IrRhCo$_4$ (F$\bar{4}$3m, cubic)
functional: r²SCAN
colour CIELAB (L*): 81
colour CIELAB (a*): 5
colour CIELAB (b*): 9
colour CIELAB (C*): 10

cubic GaN, wavelength: 193
functional: HSE06 with independent particles, at long wavelengths
long-wave refractive index by independent particles on HSE06's bands: 2.18
long-wave birefringence by independent particles on HSE06's bands: 0.000
experimental value: refractive index = 2.34 (zincblende, low-frequency value)